DFT results

K2SrP2O6 (C2/m), at a temperature of 300 K by DFT-r2SCAN => phonon frequency at which cumulative κ_lat reaches 90% of the total 523 cm^-1
potassium palladium uranium selenide (K2Pd2USe4) (C2/m), at a temperature of 300 K by r²SCAN+rVV10 => phonon frequency at which cumulative κ_lat reaches 50% of the total 29 cm^-1, phonon frequency at which cumulative κ_lat reaches 90% of the total 78 cm^-1
strontium bismuth manganese sulfide (Sr2BiMnS5) (Cmc21), at a temperature of 300 K by DFT-r2SCAN => phonon frequency at which cumulative κ_lat reaches 50% of the total 34 cm^-1, phonon frequency at which cumulative κ_lat reaches 90% of the total 113 cm^-1
yttrium scandium sulfide (YScS3) (Pnma), at a temperature of 300 K by DFT-r2SCAN => phonon frequency at which cumulative κ_lat reaches 50% of the total 69 cm^-1, phonon frequency at which cumulative κ_lat reaches 90% of the total 211 cm^-1